Calculated properties

1. N2O9Si2Ta6 [#164]: DFT (PBEsol) unit cell volume (Z = 1) 215.1 Å³
2. Cs2AgSbI6 [Fm-3m]: r2SCAN+rVV10 unit-cell volume (40 atoms) 1687 Å³
3. AuIn [I41/amd]: DFT-LDA cell volume (8 atoms) 153.1 Å³
4. K4Au4SnSi [C2]: PET-MAD-S 1.6 (machine-learned potential) cell volume 557.4 Å³, number of formula units Z 2
5. AlAs3Ga2InSb [#6]: DFT (PBEsol) unit-cell volume 203.8 Å³, number of atoms in the cell 8
6. antimony arsenide [#160]: r2SCAN-L volume of the unit cell (hexagonal axes) 167.5 Å³, number of formula units Z 3
7. GaGe2InTe [#74]: r2SCAN+rVV10 unit cell volume 557.8 Å³, number of atoms in the cell 20, volume per atom 27.89 Å³
8. Se4Te2W3 [#63]: r2SCAN+rVV10 volume of the unit cell 809.3 Å³, number of atoms in the cell 36, volume per atom 22.48 Å³
9. HgMg2STe2 [#156]: RPBE unit cell volume 194.5 Å³, number of formula units Z 1, volume per atom 32.42 Å³
10. ordered Sc0.5Ga0.5N [#129]: MS-PBEl unit cell volume 86.19 Å³, number of atoms in the cell 8
11. ruthenium monocarbide [#216]: r2SCAN+rVV10 volume of the unit cell 92.48 Å³, number of atoms in the cell 8
12. Cl2HfI2 [#13]: r2SCAN+D3(BJ) cell volume (Z = 2) 350.9 Å³
13. CdHgTe2 [#31]: PET-OMat-S+D3(BJ) (machine-learned potential) unit cell volume 279.5 Å³, number of formula units Z 2
14. CdS3SeZn3 [#160]: Stillinger-Weber (force field) volume of the conventional unit cell (hexagonal axes, 24 atoms) 524.4 Å³, volume per atom 21.85 Å³
15. sodium trichloromercurate [#221]: r2SCAN meta-GGA volume of the unit cell 145.1 Å³, number of formula units Z 1, volume per atom 29.03 Å³
16. O2PdTi [#6]: r2SCAN+U unit cell volume 393.6 Å³, number of formula units Z 8
17. AgMn4O8 [#87]: r2SCAN meta-GGA unit-cell volume 266.8 Å³, number of atoms in the cell 26
18. C3CaK4N6 [#166]: HSE06 hybrid DFT unit cell volume (hexagonal axes, 42 atoms) 702.2 Å³
19. lithium orthophosphate [#215]: PET-OMAD-S (machine-learned potential) conventional cell volume (Z = 1) 122.2 Å³
20. BaGa2Se2Te2 [#66]: r2SCAN+rVV10 cell volume V 899.9 Å³, number of atoms in the cell 28, volume per atom 32.14 Å³
21. CoMn2Pd [#166]: r2SCAN meta-GGA (remark: doubtful) volume of the unit cell (hexagonal axes, Z = 3) 167.6 Å³
22. As2BaHfO8 [#164]: MACE-MPA-0+D3(BJ) (machine-learned potential) cell volume V 197.8 Å³, number of atoms in the cell 12, volume per atom 16.49 Å³
23. Hf2S3 [#12]: r2SCAN meta-GGA volume of the unit cell (Z = 4) 395.4 Å³
24. HgPb2STe2 [#44]: HSE06 hybrid DFT volume of the conventional unit cell 361.7 Å³, number of formula units Z 2
25. Cu2FeMnS4 [#121]: r2SCAN meta-GGA cell volume 593.9 Å³, number of atoms in the cell 32
26. Al3IrNb2 [#194]: r2SCAN meta-GGA cell volume V (12 atoms) 185.4 Å³, volume per atom 15.45 Å³
27. Be2CoCuO4 [#82]: r2SCAN+U unit cell volume 141.6 Å³, number of atoms in the cell 16, volume per atom 8.850 Å³
28. Cs2AuH [R-3m]: DFT (PBEsol) unit cell volume (hexagonal axes, 12 atoms) 445.3 Å³, volume per atom 37.11 Å³
29. Ag2GaInO4 [#164]: DFT (PBEsol) unit cell volume 105.9 Å³, number of formula units Z 1
30. ordered AgCl0.5Br0.5 [#129]: PBE+D3 unit cell volume 181.2 Å³, number of atoms in the cell 8
31. Co4NiAl5 [P4/mmm]: MEAM (force field) unit cell volume 117.6 Å³, number of atoms in the cell 10
32. Sr4FeRuO8 [Cmmm]: r2SCAN+U unit cell volume 384.7 Å³, number of formula units Z 2, volume per atom 13.74 Å³